## WO(PO4) in No. 33, (0 1 0) facet, outermost layer O2P, subsurface O
r2SCAN+U results
surface LUMO depth below the bulk conduction band minimum: 0.21 eV
isotropic surface stress f (tensile positive): 2.2 N/m

## Cu4TiSe4 in I-42m, (101) surface, ending in half a plane of Cu over Se, Cu, Se and CuTi
r2SCAN results
surface LUMO depth below the bulk conduction band minimum: 0.19 eV
isotropic surface stress f (tensile positive): -0.7 N/m